Simulation summary

## NiVF8 (space group P2/c)
r2SCAN+U results
density: 3.47 g/cm³
energy above competing phases: 29 meV/atom

## lutetium carbodiimide (space group R-3c, no. 167)
DFT (r2SCAN) results
density: 4.67 g/cm³
energy above competing phases: -158 meV/atom
cohesive energy: 6.39 eV/atom

## CoFe5O8 (space group P2/c, no. 13)
r2SCAN+U results
density: 5.19 g/cm³
energy above competing phases: -5 meV/atom

## LiZn4Po5 (space group I-4, no. 82)
r2SCAN+rVV10 results
density: 7.04 g/cm³
energy above competing phases: 69 meV/atom
cohesive energy: 2.35 eV/atom
states at Fermi level: 0.37 per eV per atom

## Li5Ga2 (space group C2/m, no. 12)
DFT (r2SCAN) results
density: 2.62 g/cm³
energy above competing phases: 1 meV/atom
cohesive energy: 2.21 eV/atom
states at Fermi level: 0.18 per eV per atom

## Sr2Pd2GeP (space group P-6m2, no. 187)
r2SCAN+rVV10 results
density: 5.93 g/cm³
cohesive energy: 4.31 eV/atom
states at Fermi level: 0.579 per eV per atom

## cesium auride (space group Pnma, no. 62)
r2SCAN+rVV10 results
density: 7.18 g/cm³
energy above competing phases: -20 meV/atom
cohesive energy: 2.62 eV/atom
measured: CsAu (CsCl type, Pm-3m): density = 7.065 g/cm³

## LaBe2 (space group P6/mmm, no. 191)
DFT (PBE) results
density: 4.52 g/cm³
cohesive energy: 3.65 eV/atom
states at Fermi level: 1.16 per eV per atom

## Cu2IrO3 (space group C2/m)
DFT (r2SCAN) results
density: 8.64 g/cm³
energy above competing phases: 113 meV/atom
cohesive energy: 4.52 eV/atom
states at Fermi level: 0.31 per eV per atom

## diuranium trioxide (space group P-4m2, no. 115)
DFT (r2SCAN) results
density: 11.98 g/cm³
cohesive energy: 7.02 eV/atom

## MoW2 (space group I4/mmm)
DFT (PBEsol) results
density: 16.47 g/cm³
mean distance to the nearest neighbour: 2.725 Å
lattice constant a: 3.147 Å
lattice constant c: 9.440 Å
mean distance from the Mo site to its 8 nearest neighbours: 2.725 Å

## NaCu3Te2 (space group R-3m, no. 166)
r2SCAN+D3 results
density: 6.51 g/cm³
energy above competing phases: 52 meV/atom

## MgCrSiO4 (space group Imma, no. 74)
r2SCAN+U results
density: 4.02 g/cm³
energy above competing phases: 136 meV/atom

## LuPt2Cu (space group Fm-3m, no. 225)
DFT (r2SCAN) results
density: 15.76 g/cm³
cohesive energy: 5.67 eV/atom
states at Fermi level: 0.48 per eV per atom

## HgCdS2 (space group R3m)
r2SCAN+rVV10 results
density: 6.18 g/cm³
energy above competing phases: 25 meV/atom
cohesive energy: 2.55 eV/atom

## Th4CN3 (space group Pm-3m, no. 221)
DFT (r2SCAN) results
density: 11.43 g/cm³
energy above competing phases: 1 meV/atom
cohesive energy: 7.13 eV/atom
states at Fermi level: 0.39 per eV per atom

## RbLuAlF7 (space group Cmcm, no. 63)
DFT (r2SCAN) results
density: 5.07 g/cm³
energy above competing phases: 105 meV/atom
cohesive energy: 5.33 eV/atom

## EuIF (space group P4/nmm)
DFT (r2SCAN) results
density: 6.06 g/cm³
energy above competing phases: -60 meV/atom
cohesive energy: 4.48 eV/atom

## Li6YAlO6 (space group R3, no. 146)
DFT (r2SCAN) results
density: 3.14 g/cm³
energy above competing phases: 150 meV/atom
cohesive energy: 4.91 eV/atom

## BaPd5Ge3 (space group Cmcm, no. 63)
DFT (r2SCAN) results
density: 8.71 g/cm³
energy above competing phases: -23 meV/atom
cohesive energy: 4.45 eV/atom
states at Fermi level: 0.40 per eV per atom

## K2NiP2 (space group Cmcm)
r2SCAN+rVV10 results
density: 2.77 g/cm³
energy above competing phases: -32 meV/atom
cohesive energy: 3.35 eV/atom

## CaCoN (space group P42/mmc)
DFT (r2SCAN) results
density: 4.20 g/cm³
energy above competing phases: -21 meV/atom
cohesive energy: 4.58 eV/atom

## Li4NCl (space group R-3m, no. 166)
DFT (r2SCAN) results
density: 1.71 g/cm³
energy above competing phases: -7 meV/atom
cohesive energy: 3.07 eV/atom

## V5F12 (space group P2, no. 3)
r2SCAN+U results
density: 3.88 g/cm³